First-principles data

Crystal & Symmetry & Theory & Volume of the unit cell (Z = 1) [Å³] \\
\hline
MnLiRb$_2$H$_6$ & P$\bar{3}$m1 & DFT-LDA & 134.7 \\